At the r2SCAN+rVV10 level, tetragonal silver indium aluminum selenide (Ag2InAlSe4) (I-4, #82) shows a cV(298 K) of 0.280 kJ/(kg K).

According to r2SCAN meta-GGA, LiCaAs (Pnma) has a cV(298 K) of 0.553 kJ/(kg K).

At the r2SCAN+U level, Mn2VSbO6 (P21/c) shows a cV(298 K) of 0.510 kJ/(kg K).

According to r2SCAN meta-GGA, monoclinic barium gallium hydride (BaGaH5) (P2_1, #4) has a cV(298 K) of 0.446 kJ/(kg K).

According to r2SCAN meta-GGA, Cu3(PO4)F3 (R3) has a cV(298 K) of 0.598 kJ/(kg K).

At the r2SCAN meta-GGA level, scheelite-type F4SrZn shows a cV(298 K) of 0.576 kJ/(kg K).

According to r2SCAN+U+rVV10, orthorhombic CoMoO6Te (P2_12_12, #18) has a cV(298 K) of 0.451 kJ/(kg K).

At the r2SCAN+rVV10 level, monoclinic AuBr2I3Rb6 (C2/m, #12) shows a cV(298 K) of 0.237 kJ/(kg K).

At the r2SCAN meta-GGA level, monoclinic GeNa5P3 (P2_1/c, #14) shows a cV(298 K) of 0.746 kJ/(kg K).

According to r2SCAN meta-GGA, CaMg5As4 (P-3m1) has a cV(298 K) of 0.500 kJ/(kg K).

According to r2SCAN meta-GGA, rhombohedral Ba2O6TeTi (R3, #146) has a cV(298 K) of 0.382 kJ/(kg K).

According to r2SCAN+rVV10, monoclinic AgAuBaSe4Sn (C2, #5) has a cV(298 K) of 0.220 kJ/(kg K).

According to r2SCAN+rVV10, orthorhombic barium lanthanum gold selenide (BaLaAuSe3) (Cmcm, #63) has a cV(298 K) of 0.205 kJ/(kg K).

At the r2SCAN+rVV10 level, BaLaAgS3 (Pnma) shows a cV(298 K) of 0.295 kJ/(kg K).

According to r2SCAN meta-GGA, rhombohedral CaF6Si (R-3, #148) has a cV(298 K) of 0.828 kJ/(kg K).

At the r2SCAN+rVV10 level, Ba2ZnP2 (Ibam) shows a cV(298 K) of 0.295 kJ/(kg K).